Simulation summary

crystal, symmetry, functional, remark, total magnetic moment [μB per formula unit]
LaAcO2S, "P3m1, #156", r2SCAN+rVV10, -, 0.00
half-Heusler CePdBi, -, DFT-r2SCAN, other calculations of this phase find no net moment, 1.00
Tl4GeS4, Cc, DFT-r2SCAN, -, 0.00
Cr2TeO6, P42/mnm, LDA+U, not the ground state, 6.00
RuSiO5, P2, r2SCAN+U, -, 0.00
Hf3WC4, "Pm-3m, #221", DFT-PBEsol, -, 0.00
OsP4, C2/m, DFT-r2SCAN, -, 0.00
CoV2N3, "R-3m, #166", DFT-PBEsol, -, 0.00